DFT results

Formula	Symmetry	System	Theory	Lowest optical phonon at the zone centre (negative if imaginary) [cm⁻¹]
Sn5Ge2Si3	Imm2	(100) in-plane biaxial strain of -2.4%	r2SCAN meta-GGA	30.78